Computed values

When C18H14MnN8O4 (space group #2) is calculated with r2SCAN+rVV10, the mean Bader charge (Mn) is 1.62 e, the mean Bader charge (C) is 0.61 e, the mean Bader charge (O) is -1.20 e, the mean Bader charge (N) is -1.35 e and the mean Bader charge (H) is 0.22 e. When Ba2Sr6IrPd (space group #225) is calculated with DFT-r2SCAN, the mean Bader charge (Ba) is 0.26 e, the mean Bader charge (Sr) is 0.95 e, the mean Bader charge (Ir) is -3.30 e and the mean Bader charge (Pd) is -2.51 e. We ran DFT-r2SCAN on TiRh4Zn2Sn (space group #123) and found that its mean Bader charge (Ti) is 1.55 e, its mean Bader charge (Rh) is -0.78 e, its mean Bader charge (Zn) is 0.40 e and its mean Bader charge (Sn) is 0.76 e. When PdAu (space group #221) is calculated with DFT-r2SCAN, the mean Bader charge (Pd) is 0.11 e and the mean Bader charge (Au) is -0.11 e. We ran r2SCAN+rVV10 on C16H16Cl2N4O6 (space group P-1) and found that its mean Bader charge (C) is 0.51 e, its mean Bader charge (H) is 0.37 e, its mean Bader charge (O) is -1.24 e, its mean Bader charge (N) is -1.29 e and its mean Bader charge (Cl) is -0.75 e. When CsYCoBr6 (space group #5) is calculated with r2SCAN+U+rVV10, the mean Bader charge (Cs) is 0.88 e, the mean Bader charge (Y) is 2.10 e, the mean Bader charge (Co) is 1.16 e and the mean Bader charge (Br) is -0.69 e. When SrCuIrO5 (space group #15) is calculated with r2SCAN+U, the mean Bader charge (Sr) is 1.66 e, the mean Bader charge (Cu) is 1.18 e, the mean Bader charge (Ir) is 2.30 e and the mean Bader charge (O) is -1.03 e. When Hf2CoPt9 (space group P4/mmm) is calculated with DFT-r2SCAN, the mean Bader charge (Hf) is 2.00 e, the mean Bader charge (Co) is 0.78 e and the mean Bader charge (Pt) is -0.53 e. When KLu2CuS4 (space group #63) is calculated with DFT-r2SCAN, the mean Bader charge (K) is 0.82 e, the mean Bader charge (Lu) is 1.99 e, the mean Bader charge (Cu) is 0.44 e and the mean Bader charge (S) is -1.31 e. When CuIrAsO6 (space group C2/c) is calculated with r2SCAN+U, the mean Bader charge (Cu) is 1.34 e, the mean Bader charge (Ir) is 2.06 e, the mean Bader charge (As) is 2.81 e and the mean Bader charge (O) is -1.03 e. We ran r2SCAN+rVV10 on C8H6AgN3 (space group #14) and found that its mean Bader charge (Ag) is 0.58 e, its mean Bader charge (C) is 0.36 e, its mean Bader charge (N) is -1.29 e and its mean Bader charge (H) is 0.06 e. We ran r2SCAN+rVV10 on Rb3K2NaI6 (space group #12) and found that its mean Bader charge (Rb) is 0.82 e, its mean Bader charge (K) is 0.83 e, its mean Bader charge (Na) is 0.88 e and its mean Bader charge (I) is -0.83 e. When cubic RuSe2 is calculated with DFT-r2SCAN, the mean Bader charge (Ru) is 0.41 e and the mean Bader charge (Se) is -0.20 e. When Mn6FeSnN2 (space group #123) is calculated with DFT-r2SCAN, the mean Bader charge (Mn) is 0.69 e, the mean Bader charge (Fe) is -0.26 e, the mean Bader charge (Sn) is -0.56 e and the mean Bader charge (N) is -1.65 e. We ran r2SCAN+rVV10 on C16H19OP (space group #4) and found that its mean Bader charge (C) is -0.15 e, its mean Bader charge (H) is 0.04 e, its mean Bader charge (P) is 3.07 e and its mean Bader charge (O) is -1.52 e. We ran r2SCAN+rVV10 on RbCaCdBr5 (space group #15) and found that its mean Bader charge (Rb) is 0.86 e, its mean Bader charge (Ca) is 1.57 e, its mean Bader charge (Cd) is 1.04 e and its mean Bader charge (Br) is -0.69 e. When PbBi2Te2Se2 (space group #166) is calculated with r2SCAN+rVV10, the mean Bader charge (Pb) is 0.94 e, the mean Bader charge (Bi) is 0.89 e, the mean Bader charge (Te) is -0.45 e and the mean Bader charge (Se) is -0.91 e. When KCuP3O9 (space group #1) is calculated with r2SCAN+U, the mean Bader charge (K) is 0.91 e, the mean Bader charge (Cu) is 1.41 e, the mean Bader charge (P) is 3.86 e and the mean Bader charge (O) is -1.55 e. We ran r2SCAN+rVV10 on CsZnO (space group #71) and found that its mean Bader charge (Cs) is 0.80 e, its mean Bader charge (Zn) is 0.53 e and its mean Bader charge (O) is -1.33 e. When Ra2YUO6 (space group #87) is calculated with r2SCAN+U, the mean Bader charge (Ra) is 1.61 e, the mean Bader charge (Y) is 2.22 e, the mean Bader charge (U) is 2.76 e and the mean Bader charge (O) is -1.37 e. When Sc2Ni4Zn5 (space group #69) is calculated with DFT-r2SCAN, the mean Bader charge (Sc) is 1.61 e, the mean Bader charge (Ni) is -0.64 e and the mean Bader charge (Zn) is -0.13 e. We ran r2SCAN+rVV10 on Ba2PtAuAs2 (space group P-6m2) and found that its mean Bader charge (Ba) is 1.35 e, its mean Bader charge (Pt) is -0.86 e, its mean Bader charge (Au) is -0.62 e and its mean Bader charge (As) is -0.61 e. We ran DFT-r2SCAN on Y3Zn2Ga9 (space group #71) and found that its mean Bader charge (Y) is 1.56 e, its mean Bader charge (Zn) is -0.22 e and its mean Bader charge (Ga) is -0.47 e. We ran DFT-r2SCAN on ScCo4Zn8 (space group I4/mmm) and found that its mean Bader charge (Sc) is 1.61 e, its mean Bader charge (Co) is -0.31 e and its mean Bader charge (Zn) is -0.05 e.